r²SCAN predicts that Ca1 Ge2 N2 Sr1 (P2_1/m, no. 11) (2/2 superlattice) has a bulk modulus of 78 GPa. r²SCAN+U predicts that Cr1 F7 Mg1 Ra1 (P2_1/c, no. 14) has a bulk modulus of 64 GPa. r²SCAN gives Ga1 Ge2 Ir2 Ni1 Zn1 (P4/nmm, no. 129) a bulk modulus of 165 GPa. r²SCAN+rVV10 gives pyrite-type rhodium ditelluride a bulk modulus of 109 GPa. PET-OMat-S (machine-learned potential) gives Li1 P2 Pd2 Sm1 (P-3m1, no. 164) a bulk modulus of 110 GPa. r²SCAN predicts that Ge1 Hg1 Na2 O4 (Pc, no. 7) has a bulk modulus of 68 GPa. MACE-MPA-0+D3(BJ) (machine-learned potential) gives Ca3 Lu4 O9 (R32, no. 155) a bulk modulus of 125 GPa. r²SCAN gives Ir2 Ni1 Zr1 (P4/mmm, no. 123) a bulk modulus of 252 GPa. PET-OMat-S (machine-learned potential) predicts that Al3 Ni1 Ru1 (P3m1, no. 156) has a bulk modulus of 137 GPa. PET-OMat-S (machine-learned potential) gives Hf1 N4 Nb2 Ta1 (P3m1, no. 156) a bulk modulus of 315 GPa. MACE-MPA-0 (machine-learned potential) gives C1 Hf1 N4 Zr4 (R3m, no. 160) a bulk modulus of 260 GPa. r²SCAN predicts that Ca2 Ir3 Ni1 (R-3m, no. 166) has a bulk modulus of 161 GPa. PET-OMat-S+D3(BJ) (machine-learned potential) predicts that Ga4 H4 S3 Te1 (P1, no. 1) has a bulk modulus of 17 GPa. r²SCAN+U gives MgMn5O8 (I-4m2) a bulk modulus of 143 GPa. r²SCAN predicts that N3 Ti2 Zn1 (C2/m, no. 12) has a bulk modulus of 257 GPa. r²SCAN predicts that Hf6PtSb2 (P-62m) has a bulk modulus of 137 GPa. r²SCAN gives Sr2CuAuP2 (P-6m2) a bulk modulus of 71 GPa. r²SCAN+rVV10 predicts that Ir1 Te2 Y3 (Immm, no. 71) has a bulk modulus of 70 GPa. PBEsol predicts that Li1 Na1 Te2 Zn1 (P3m1, no. 156) has a bulk modulus of 28 GPa. r²SCAN predicts that B1 Fe1 Mn1 (C2/m, no. 12) has a bulk modulus of 181 GPa. r²SCAN gives Ag1 Ni6 Y12 (Im-3, no. 204) a bulk modulus of 55 GPa. r²SCAN gives MnCoSn4 (I4/m) a bulk modulus of 74 GPa. PET-OMAD-S (machine-learned potential) predicts that Li1 Lu1 Sn2 (P4/nmm, no. 129) (lattice fixed to that of LuZnSn2) has a bulk modulus of 57 GPa. HSE06 predicts that Ba1 O8 S2 Sr1 (R-3, no. 148) has a bulk modulus of 44 GPa.